{"compound": "PdCu3/AlGaN2 (10-10) contact", "method": "r²SCAN with HSE06 band edges", "remark": "this method failed its lab check", "φBn [eV]": 2.13, "φBp [eV]": 2.05}
{"compound": "MnSi on c-BN(110)", "method": "r²SCAN with HSE06 band edges", "remark": "this method failed its lab check", "φBn [eV]": 2.87, "φBp [eV]": 2.92}
{"compound": "Ru (0001) deposited on zinc blende-type BN (110)", "method": "r²SCAN+rVV10 with HSE06 band edges", "φBn [eV]": 3.19}
{"compound": "Rh2Sb/Si (111) contact", "method": "r²SCAN with HSE06 band edges", "remark": "this method failed its lab check", "φBn [eV]": 0.51, "φBp [eV]": 0.61}
{"compound": "a-Nb0.7Ga0.3O2.2/GaN insulator-semiconductor interface", "method": "r²SCAN with hybrid band edges", "remark": "a learned potential made the glass; this method failed a lab check: barrier for electrons", "conduction band discontinuity (insulator minus the semiconductor) [eV]": 1.146}
{"compound": "tetragonal ZrH2 (101)/tetragonal Si3Ge (110) [diamond structure (100)] interface, fit 4", "method": "r²SCAN+rVV10 with HSE06 band edges", "remark": "this method failed a lab check: a barrier's change between two metals on one substrate", "φBn [eV]": 0.310, "φBp [eV]": 0.515}
{"compound": "AuIn2/3C-SiC (100) contact", "method": "r²SCAN with HSE06 band edges", "remark": "this method failed its lab check", "φBn [eV]": 0.44, "φBp [eV]": 1.78}
{"compound": "ZrNi2Ga/AlN (000-1) contact", "method": "r²SCAN with HSE06 band edges", "remark": "this method failed its lab check", "φBn [eV]": 2.43, "φBp [eV]": 3.18}
{"compound": "Fm-3m NbN(100) on I23 Bi12SiO20(100)", "method": "r²SCAN+rVV10 with HSE06 band edges", "remark": "this method failed a lab check: a barrier's change between two metals on one substrate", "φBn [eV]": 0.443, "φBp [eV]": 2.93}
{"compound": "Ir (111) deposited on Bi2O3 (−101)", "method": "r²SCAN+rVV10 with HSE06 band edges", "φBn [eV]": 1.93}
{"compound": "orthorhombic IrGe (001)/cubic BeSe (110) interface, fit 2", "method": "r²SCAN+rVV10 with HSE06 band edges", "remark": "this method failed a lab check: a barrier's change between two metals on one substrate", "φBn [eV]": 2.01, "φBp [eV]": 1.32}
{"compound": "Fm-3m Ag(111) on R-3m RbDyO2(10-14)", "method": "r²SCAN+rVV10 with HSE06 band edges", "remark": "this method failed a lab check: a barrier's change between two metals on one substrate; 4f levels left out", "φBn [eV]": 2.66, "φBp [eV]": 2.37}